PBEsol+D3 run on tetradymite-type Te2Bi2Se [R-3m] finished: V/N = 31.3 Å^3/atom
DFT-r2SCAN run on K4BN2Cl [P21/c, No. 14] finished: V/N = 24.2 Å^3/atom